* potassium gallium oxide K₂Ga₄O₇ in P2₁/c: r²SCAN+rVV10 DOS effective mass of electrons mde 0.35 m₀, valence-band DOS effective mass 11.50 m₀, minimum energy separation to the next conduction band for states near the CBM 1.07 eV, electron effective mass in the lightest direction 0.33 m₀, electron effective mass in the heaviest direction 0.40 m₀, energy of the lowest opposite-spin conduction state above the conduction band minimum 0.00 eV
* Mg2ZnS3 in Cmc21: r²SCAN DOS effective mass of electrons mde 0.26 m₀, valence-band DOS effective mass 1.85 m₀, minimum energy separation to the next conduction band for states near the CBM 0.97 eV, electron effective mass in the lightest direction 0.25 m₀, electron effective mass in the heaviest direction 0.27 m₀, energy of the lowest opposite-spin conduction state above the conduction band minimum 0.00 eV
* K₂GeF₆ (potassium hexafluorogermanate) in P3̄m1: a calculation of effective masses (r²SCAN on HSE06's structure, without spin-orbit coupling) DOS effective mass of electrons mde 0.63 m₀, valence-band DOS effective mass 35.80 m₀, ⟨mh*⟩ 17.69 m₀, minimum energy separation to the next conduction band for states near the CBM 3.77 eV, electron effective mass in the lightest direction 0.62 m₀, electron effective mass in the heaviest direction 0.69 m₀